{"compound": "SnSi5", "space_group": "I-4m2", "method": "GW (G0W0@PBE)", "theoretical lowest direct bandgap [eV]": 0.807}
{"compound": "InLiBr4", "space_group": "I-4", "method": "r2SCAN+rVV10", "atomic volume [Å³/atom]": 31.1}
{"compound": "Th2CeO6", "space_group": "Immm", "system": "neutral Th vacancy, 36-atom cell", "method": "DFT (PBEsol)", "remark": "doubtful", "total spin magnetic moment of the cell [μ_B]": 4}
{"compound": "Cs3TeBr", "space_group": "Cmcm", "method": "r2SCAN+rVV10", "density ρ [g cm⁻³]": 3.78, "signed distance to the hull of all other phases (positive above) [meV/atom]": 68, "cohesive energy of the solid [eV/atom]": 2.77}